First-principles data

crystal, symmetry, method, result
Zr4Ti2Sn3C3, C2/c, DFT-r2SCAN, Sn 5p orbital occupancy per atom 2.8; barycentre of the filled part of the Sn 5p band referenced to the Fermi energy -3.19 eV; C 2p orbital occupancy per atom 3.3; barycentre of the filled part of the C 2p band referenced to the Fermi energy -3.56 eV
Fr2KAmF6, Fm-3m, DFT-r2SCAN, K 3p orbital occupancy per atom 6.0; occupied K 3p band center relative to the valence band maximum -12.91 eV; Am 6d orbital occupancy per atom 1.0; occupied Am 6d band center relative to the valence band maximum -5.54 eV; Am 5f orbital occupancy per atom 6.2; occupied Am 5f band center relative to the valence band maximum -0.51 eV
C7H5BrO2, C2/c, r²SCAN+rVV10, Br 4p orbital occupancy per atom 5.0; occupied Br 4p band center relative to the valence band maximum -2.06 eV
Sr2AgSb, Amm2, r²SCAN+rVV10, Ag 4d orbital occupancy per atom 9.9; barycentre of the filled part of the Ag 4d band referenced to the Fermi energy -4.69 eV; Sb 5s orbital occupancy per atom 1.8; barycentre of the filled part of the Sb 5s band referenced to the Fermi energy -8.93 eV; Sb 5p orbital occupancy per atom 4.8; barycentre of the filled part of the Sb 5p band referenced to the Fermi energy -1.81 eV
ordered LaAg2In0.5Al1.5, P-4m2, DFT-r2SCAN, In 5s orbital occupancy per atom 1.2; barycentre of the filled part of the In 5s band referenced to the Fermi energy -5.77 eV; In 5p orbital occupancy per atom 2.3; barycentre of the filled part of the In 5p band referenced to the Fermi energy -2.61 eV; Al 3p orbital occupancy per atom 2.4; barycentre of the filled part of the Al 3p band referenced to the Fermi energy -2.25 eV
Zn2SnSb2, I4cm, r²SCAN+rVV10, Zn 3d orbital occupancy per atom 10; barycentre of the filled part of the Zn 3d band referenced to the Fermi energy -7.33 eV; Sn 5s orbital occupancy per atom 1.8; barycentre of the filled part of the Sn 5s band referenced to the Fermi energy -6.41 eV; Sn 5p orbital occupancy per atom 2.2; barycentre of the filled part of the Sn 5p band referenced to the Fermi energy -3.07 eV
MgPtGe, Pnma, DFT-r2SCAN, Pt 5d orbital occupancy per atom 9.2; barycentre of the filled part of the Pt 5d band referenced to the Fermi energy -4.06 eV; Ge 4s orbital occupancy per atom 1.6; barycentre of the filled part of the Ge 4s band referenced to the Fermi energy -9.24 eV; Ge 4p orbital occupancy per atom 3.2; barycentre of the filled part of the Ge 4p band referenced to the Fermi energy -4.09 eV
RbAs4F13, I-4, DFT-r2SCAN, F 2p orbital occupancy per atom 5.6; occupied F 2p band center relative to the valence band maximum -3.19 eV